Simulation summary

Calculations on bismuth metasilicate (Bi2SiO5) in Cmc2_1 with r²SCAN+rVV10 yield a crystal density of 7.97 g/cm3, an energy relative to competing phases of 2 meV/atom and an E_coh per atom of 5.07 eV per atom.